Calculated properties

[r²SCAN] CsCa(NO2)3 in R3: nearest neighbours (N–O) = 1.25 Å, nearest neighbours (Ca–O) = 2.51 Å, nearest neighbours (Cs–O) = 3.17 Å
[r2SCAN+rVV10] C12H18FeO6Sn in P-1: nearest neighbours (H–C) = 1.09 Å, nearest neighbours (C–O) = 1.15 Å, nearest neighbours (Fe–C) = 1.75 Å, nearest neighbours (Sn–O) = 1.96 Å